[HISS] cubic PtCa₄ (Pm3̄m): volume of the conventional unit cell = 187.0 Å³, number of atoms in the cell = 5
[PBEsol] monoclinic In₂Au₈Sb (C2/m): cell volume V = 427.0 Å³, number of atoms in the cell = 22, volume per atom = 19.41 Å³